DFT results

compound; symmetry; case; method; remark; result
Be₂Ti₄ZrN₂; I4/mmm, No. 139; -; r²SCAN; -; volume per atom 12.5 Å^3/atom
ZrHfSiCl₂; P3m1, No. 156; -; r²SCAN+rVV10; -; E_f -1.42 eV atom⁻¹
AlGaP₂; P-4m2, No. 115; -; PET-OMAD-S (machine-learned potential); without LO-TO splitting; highest-frequency Γ mode without LO–TO splitting 447 cm⁻¹
Ga₂Ru₂Ca; I4/mmm, No. 139; -; r²SCAN; -; "largest atomic magnetic moment 0.96 Bohr magnetons; saturation magnetic polarisation J_s 0.00 T; magnitude of the spin polarisation of the Fermi-level density of states 0.0 %; energy by which FM order is favored over the best competing order -2 meV per magnetic atom"
MoS2, doped with 10^20.7 cm⁻³ Ta and 10^17.8 cm⁻³ F, grown at 600 °C with anion share 1 and 10^−4 bar of hydrogen, annealed at 600 °C; -; -; VASP (PBEsol with hybrid band edges); hydrogen from H2 or its compound with the anion, whichever gives it the lower chemical potential; "log₁₀ of the free-hole density n_h in cm⁻³ 20.70; acceptor transition level relative to the VBM 0.190 eV; supersaturation Δμ 0.577 eV"
fluorite-type LuH₂; Fm-3m, No. 225; Ti-for-Lu substitution, 1 out of 8; PBEsol; -; substitution energy E_sub 0.98 eV
MoO₃·2H₂O; C2/m, No. 12; -; HSE06; -; calculated E_g (direct) 4.83 eV
Si₃Sn; P-4m2, No. 115; -1.6% biaxial strain parallel to (001); MACE-MPA-0 (machine-learned potential); -; lowest optical phonon frequency at Γ (imaginary shown as negative) 107.1 cm⁻¹
Rh₂LiP; Fm-3m, No. 225; -; r²SCAN; -; volume per atom 11.7 Å^3/atom
Pt₄NiLa; P-6m2, No. 187; -; anisotropic Eliashberg theory in PBEsol; -; superconducting critical temperature T_c (anisotropic Migdal–Eliashberg) 0.4 K
GaIn₂N₃; P-3m1, No. 164; +1.5% biaxial strain parallel to (10-10); LDA; -; lowest optical phonon frequency at Γ (imaginary shown as negative) -48.84 cm⁻¹
CsNa2PS4; I-42m; -; the Bethe-Salpeter equation (on r²SCAN's bands); -; "total oscillator strength f_tot of the first bright exciton 0.23 per nm³; ΔE_ST 357.6 meV; f_osc (first bright exciton, optimal polarization) 0.7 per nm³; S_1 exciton binding energy (BSE) 1.023 eV; energy of the first bright exciton relative to the lowest singlet exciton 802 meV"